- HfTaV2Ge2 (P4mm, tetragonal): PBEsol+DMFT electronic specific heat coefficient C_el/T 6.564 mJ/(mol K²)